DFT results

## orthorhombic La5Au2Si2 (space group #64)
r2SCAN meta-GGA results
cell volume: 1023 Å³
number of formula units Z: 4

## triclinic Y6O5F8 (space group #1)
r2SCAN meta-GGA results
volume of the unit cell: 248.7 Å³
number of atoms in the cell: 19

## monoclinic BaIn2O4 (space group #14)
r²SCAN+D4 results
unit cell volume: 823.2 Å³
number of formula units Z: 8

## orthorhombic Ti5Ni6Al (space group #71)
r2SCAN meta-GGA results
unit cell volume: 312.8 Å³
number of formula units Z: 2

## In2Ga2STe3 (space group R3m)
r2SCAN meta-GGA results
volume of the unit cell (hexagonal axes): 627.5 Å³
number of formula units Z: 3

## tetragonal Ag2CdPbTe4 (space group #121)
HSE06 hybrid DFT results
unit cell volume: 558.0 Å³
number of atoms in the cell: 16

## trigonal platinum monoboride (space group #164)
DFT (PBEsol) results
volume of the conventional unit cell: 45.61 Å³
number of atoms in the cell: 4
volume per atom: 11.40 Å³

## dhcp gold
EAM (force field) results
volume of the conventional unit cell: 68.03 Å³
number of atoms in the cell: 4

## orthorhombic CSi5 (space group #44)
SCAN+rVV10 results
volume of the unit cell (Z = 2): 194.3 Å³

## rhombohedral HgCd (space group #166)
MACE-MPA-0 (machine-learned potential) results
unit cell volume (hexagonal axes, 6 atoms): 148.9 Å³
volume per atom: 24.82 Å³

## hexagonal Ag3AlB8 (space group #191)
r2SCAN meta-GGA results
volume of the conventional unit cell (Z = 1): 120.6 Å³

## La2NbAg (space group P-1)
r2SCAN meta-GGA results
unit cell volume: 1577 Å³
number of formula units Z: 14